With PBEsol+DMFT, we obtain for orthorhombic TaCrIrNi (space group Pmmm) a maximum long-time d-shell magnetic moment in the paramagnetic phase of 0.944 μ_B, a maximum instantaneous local moment of a d shell of 2.206 μ_B and a mass enhancement factor of 1.702.
Calculations on triclinic RbAg₂TeCl₈ (space group P1̄) with r²SCAN+rVV10 shifted to the HSE06 gap yield an optical dielectric constant of 46.2, a refractive index at 589 nm of 2.02, a birefringence in the long-wavelength limit of 8.901, a birefringence at 589 nm of 0.305, an absorption threshold for vertical transitions at α = 1 μm⁻¹ of 0.24 eV and a calculated energy difference ΔE (absorption onset minus band gap) of 0.00 eV.
Calculations on cubic Sr₄MgRu₃O₁₂ (space group Im3̄m) with r²SCAN yield an absolute value of the nuclear quadrupole coupling constant of magnesium of 1.98 MHz, a highest zero-field quadrupole resonance frequency of the Mg nuclei of 0.595 MHz, a ruthenium electric field gradient (Vzz) of -15.1 ×10²¹ V/m², a Ru quadrupolar asymmetry parameter ηQ of 0.57, an absolute value of the nuclear quadrupole coupling constant of ruthenium of 168 MHz and a highest zero-field quadrupole resonance frequency of the Ru nuclei of 47.8 MHz.
Calculations on rock salt LaBi with r²SCAN+rVV10 yield a shear modulus of elasticity of 31 GPa and a Young's modulus E of 78 GPa.
With r²SCAN, we obtain for the tetragonal Rh₄InSn₆(001) surface (space group I4̄2m) (t_film = 4.8 Å) a WF of 4.7 eV.
With HSE06, we obtain for hexagonal Cs₂S₂O₆ (space group P6₃mc) a calculated VBM–CBM gap of 7.0 eV.
Calculations on LaYMg2 (space group P4/mmm) with r²SCAN yield a colour parameter L* of 81, a color coordinate a* of 4, a colour coordinate b* of 1 and a chroma in the CIE L*a*b* colour space of 4.
Calculations on NiMn5(PO4)6 (space group R3) with r²SCAN+U shifted to the HSE06 gap yield a calculated energy difference ΔE (absorption onset minus band gap) of 0.01 eV, an absorption threshold for vertical transitions at α = 10 μm⁻¹ of 2.86 eV, an α_dir(589 nm) of 6.3 per μm and a η_max of an ideal 0.5 μm thick solar cell (direct transitions only) of 31.4 %.
With r²SCAN+rVV10, we obtain for orthorhombic NpTeCl (space group Pmmn) an electron band mass of 4.10 m_e.
Calculations on triclinic VSbF₈ (space group P1̄) with r²SCAN+rVV10 yield a calculated minimum direct energy gap of 1.56 eV.
Calculations on a CoIn₂/InAs (001) Schottky junction with r²SCAN with HSE06 band edges (remark: this method failed its lab check) yield an n-SBH of -0.33 eV and a p-SBH of 0.58 eV.
With r²SCAN, we obtain for Y3Si2 (space group P4/mbm) (remark: metallic, and in good metals electrons carry most of the heat) an electronic thermal conductivity from the Wiedemann–Franz law at 300 K of 7.8 W/mK, a bulk/shear modulus ratio of 1.39, a vl of 5.88 km/s, a shear-wave speed cs of 3.56 km/s, a Debye-averaged speed of sound of 3.93 km/s, a θD of 407 K and a κL,min of 0.87 W/mK.
With r²SCAN+rVV10 shifted to the HSE06 gap, we obtain for tetragonal K₂Mg₂AsP (space group P4mm) a refractive index in the long-wavelength limit of 2.46, an optical dielectric constant of 6.06, a refractive index at 589 nm of 2.73, a birefringence in the long-wavelength limit of 0.036, a birefringence at 589 nm of 0.072 and an absorption threshold for vertical transitions at α = 1 μm⁻¹ of 2.36 eV.
Calculations on trigonal ordered PtS₁.₅Te₀.₅ (space group P3m1) with HSE06+D3(BJ) (remark: doubtful: it relaxed to a cell whose proportions differ from the given one's by over 8%) yield a calculated VBM–CBM gap of 0.0 eV.
Calculations on monoclinic Pd₈Zn₂Al (space group C2/m) with r²SCAN yield a volume of 14 Å3/atom.
With DD-r²SCANH, we obtain for monoclinic SiCl₄ (space group C2/c) a calculated VBM–CBM gap of 9.7 eV.
With HSE06, we obtain for Gd on Mg's site in MgSiAsP (space group Cc) (remark: 4f levels left out) a (+1/0) defect level above the top of the valence band of 1.82 eV and a (+1/0) defect level below the bottom of the conduction band of 0.04 eV.
With r²SCAN+rVV10, we obtain for InAlSe3 (space group Cmc21) (at 600 K) a κL of 1.5 W/mK, a lattice thermal conductivity κl in the absence of isotopic disorder of 1.5 W/mK, a κ_lat (grain size 100 nm) of 1.1 W/mK, a lattice thermal diffusivity (D_lat) of 0.93 mm²/s, a CV per unit volume of 1.58 MJ/(m³ K) and an anharmonic linewidth/frequency (heat-capacity-weighted, %) of 4.7.
With HSE06, we obtain for a substitutionally disordered alloy of Mg₀.₆₂₅Zn₀.₃₇₅Al₂O₄ (space group Fd3̄m) a calculated VBM–CBM gap of 6.6 eV.
Calculations on orthorhombic Ba₂BiScS₅ (space group Cmc2₁) with r²SCAN+rVV10 yield an energy above the convex hull of 98 meV/atom, a cohesive energy of the solid of 4.75 eV/atom, a mass density of 4.79 g cm⁻³ and a SOC-corrected formation energy of -1.765 eV/atom.
Calculations on monoclinic Ag₂Sb₂MnS₆ (space group C2/m) with PBEsol yield a calculated VBM–CBM gap of 0.0 eV.
Calculations on Ba2ZnAsN (space group P21/m) with r²SCAN+rVV10 yield a dω/dP of the highest-frequency phonon of 6.5 cm-1/GPa, a −∂ln ν/∂ln V for the topmost phonon mode of 0.57, a minimum Grüneisen coefficient of vibrational modes with wavenumbers of at least 50 cm-1 of -0.3 and a bulk modulus of elasticity of 48 GPa.
Calculations on Pt2TlSn (space group Pmmn) with r²SCAN yield a colour parameter L* of 81, a color coordinate a* of -1, a colour coordinate b* of 7 and a chroma in the CIE L*a*b* colour space of 7.
Calculations on the trigonal BaRhRuO₆(0001) surface (space group P312) (top layer a half layer of Ba, then 3 O) with r²SCAN yield a WF of 3.0 eV.
With GW (G₀W₀@r²SCAN), we obtain for tetragonal LaY₂O₄I (space group P4/mmm) a calculated lowest direct band-gap energy E_dir of 3.215 eV.
With r²SCAN, we obtain for X2-Sc2SiO5 (space group C2/c) a self-trapped electron level depth of 1.72 eV, a self-trapping energy EST for electrons of 0.63 eV and an E_CBM − E_level for an electron self-trapped on scandium of 1.72 eV.
With r²SCAN+rVV10 with HSE06 band edges, we obtain for half-Heusler YNiSb (100) on top of tetragonal LaCuOS (001) a hole barrier from YNiSb into LaCuOS of 1.24 eV and an electron barrier from LaCuOS into YNiSb of -1.21 eV.
Calculations on Nb incorporated on the vanadium sublattice (Nb_V) in orthorhombic MgVO₃ (space group Cmcm) (sublattice concentration 1/8) with r²SCAN+rVV10 yield a ΔE_sub of 0.5 eV.
With r²SCAN, we obtain for Sc4MnPt5 (space group P4/mmm) a total DOS at the Fermi energy calculated with SOC of 0.49 per eV per atom and an E_coh with spin-orbit coupling of 5.66 eV/atom.
Calculations on CaGa4O7 (space group C2/c) (at 300 K) with r²SCAN yield a heat-carrier mean free path (median) of 42 nm, a κ-weighted median phonon speed of 2.7 km/s and a median lifetime of the phonons responsible for heat conduction of 13 ps.
Calculations on monoclinic Th₈HfS₁₇ (space group C2/m) with r²SCAN yield a hafnium electric field gradient (Vzz) of -14.2 ×10²¹ V/m², a Hf quadrupolar asymmetry parameter ηQ of 0.09, an absolute value of the nuclear quadrupole coupling constant of hafnium of 1154 MHz and a highest zero-field quadrupole resonance frequency of the Hf nuclei of 247 MHz.
With HSE06 + spin-orbit coupling, we obtain for electron transport in trigonal CaCd₂Sb₂ (space group P3̄m1) a thermoelectric power at 900 K and a carrier density of 1e+18 cm⁻³ of -298 uV/K, a thermoelectric power at 900 K and a carrier density of 1e+19 cm⁻³ of -408 uV/K, a thermoelectric power at 900 K and a carrier density of 1e+20 cm⁻³ of -232 uV/K and a thermoelectric power at 900 K and a carrier density of 1e+21 cm⁻³ of -84 uV/K.